Calculated properties

We ran r²SCAN on tetragonal LaB2C2 (P4/mbm) and found that its thermal pressure coefficient at room temperature (r2SCAN) is 2.35 MPa/K.